First-principles data

## C2H5N3O3 (space group Cc)
G0W0+BSE results
lowest direct exciton binding energy: 2.767 eV
spectral position of the lowest-energy bright exciton: 4.964 eV
589 nm refractive index with excitonic contributions included: 1.655

## SrMgZnF6 (space group P312)
HSE06+BSE results
lowest direct exciton binding energy: 2.136 eV
spectral position of the lowest-energy bright exciton: 6.556 eV
589 nm refractive index with excitonic contributions included: 1.483

## ordered Mg0.75Cd0.25F2 (space group Immm)
HSE06+BSE results
lowest direct exciton binding energy: 1.846 eV
spectral position of the lowest-energy bright exciton: 6.333 eV
589 nm refractive index with excitonic contributions included: 1.478

## ordered Hf0.5Zr0.5O2 (space group Cmmm), at 12 GPa
HSE06+BSE results
lowest direct exciton binding energy: 0.418 eV
589 nm refractive index with excitonic contributions included: 2.208

## aluminium arsenate (space group C222_1), -1% biaxial strain in the (001) plane
HSE06+BSE results
lowest direct exciton binding energy: 1.750 eV
589 nm refractive index with excitonic contributions included: 1.627
expt.: unstrained AlAsO4 (trigonal, P3121): refractive index = 1.596 (at 589.6 nm)

## TaNbO5 (space group Cm)
HSE06+BSE results
lowest direct exciton binding energy: 0.722 eV
spectral position of the lowest-energy bright exciton: 3.813 eV
589 nm refractive index with excitonic contributions included: 2.140

## Ca2MgS3 (space group Immm)
HSE06+BSE results
lowest direct exciton binding energy: 0.385 eV
spectral position of the lowest-energy bright exciton: 3.886 eV
reflectivity at 589 nm: 16.89 %
589 nm refractive index: 2.396

## Li2HgBr4 (space group I-42m), at 0.5 GPa
HSE06+BSE results
lowest direct exciton binding energy: 0.727 eV
spectral position of the lowest-energy bright exciton: 2.851 eV
589 nm refractive index with excitonic contributions included: 2.158

## CaBi2O6 (space group P-31m)
G0W0+BSE results
lowest direct exciton binding energy: 0.506 eV
589 nm refractive index with excitonic contributions included: 2.234

## ordered Hf0.5Zr0.5SiO4 (space group I-4)
HSE06+BSE results
lowest direct exciton binding energy: 0.909 eV
spectral position of the lowest-energy bright exciton: 5.381 eV
589 nm refractive index with excitonic contributions included: 2.088

## C6H16O14 (space group P-1), at 2 GPa
HSE06+BSE results
lowest direct exciton binding energy: 1.193 eV
589 nm refractive index with excitonic contributions included: 1.657

## CsSnO6I (space group P312)
HSE06+BSE results
lowest direct exciton binding energy: 1.671 eV
589 nm refractive index with excitonic contributions included: 1.811

## germanium oxide (space group Pna2_1)
HSE06+BSE results
lowest direct exciton binding energy: 1.165 eV
589 nm refractive index with excitonic contributions included: 1.756
expt.: GeO2 (quartz, P3121): refractive index = 1.735

## Sr2TeI2 (space group R-3m)
HSE06+BSE results
lowest direct exciton binding energy: 0.705 eV
spectral position of the lowest-energy bright exciton: 3.463 eV
589 nm refractive index with excitonic contributions included: 2.332

## C2HgN2 (space group I-42d)
HSE06+BSE results
lowest direct exciton binding energy: 1.583 eV
spectral position of the lowest-energy bright exciton: 5.125 eV
589 nm refractive index with excitonic contributions included: 1.738
expt.: refractive index = 1.645 (at 589 nm, 298 K)

## hafnon (hafnium orthosilicate), +1% biaxial strain in the (001) plane, other dimensions held
HSE06+BSE results
remark: doubtful: the k-points may have missed a band edge, or a crossing of bands
lowest direct exciton binding energy: 1.071 eV